DFT results

r²SCAN+rVV10 predicts that KRaPS4 (Pnma) has an energy above hull of 6 meV/atom, a cohesive energy of 4.00 eV/atom, a density of 3.47 g/cm³ and a formation energy with spin-orbit coupling of -1.365 eV/atom.
DFT-r2SCAN gives Cs2Cd3F8 (#12) an energy above hull of 65 meV/atom, a cohesive energy of 3.50 eV/atom and a density of 4.60 g/cm³.
DFT-r2SCAN gives ordered Ba0.5Sr0.5ZrO3 (#123) an energy above hull of 25 meV/atom, a cohesive energy of 6.79 eV/atom and a density of 5.74 g/cm³.
DFT-r2SCAN gives Ba3SrPa2O9 (#5) an energy above hull of 0.0 meV/atom, a cohesive energy of 6.59 eV/atom, a density of 6.95 g/cm³ and a formation energy with spin-orbit coupling of -3.527 eV/atom.
r²SCAN+rVV10 gives ordered K0.5Na0.5ScCl4 (#10) an energy above hull of 61 meV/atom, a cohesive energy of 4.12 eV/atom and a density of 2.31 g/cm³.
DFT-r2SCAN predicts that Cs2Zn3PuF12 (#166) has an energy above hull of 35 meV/atom, a cohesive energy of 4.13 eV/atom, a density of 5.21 g/cm³ and a formation energy with spin-orbit coupling of -3.032 eV/atom.
r²SCAN+rVV10 predicts that C11H12N2O3S (P-1) has an energy above hull of 222 meV/atom, a cohesive energy of 4.85 eV/atom and a density of 1.58 g/cm³.
r²SCAN+U+rVV10 predicts that CsTl2MoCl6 (P21/c) has an energy above hull of 31 meV/atom, a density of 4.62 g/cm³ and a formation energy with spin-orbit coupling of -1.427 eV/atom.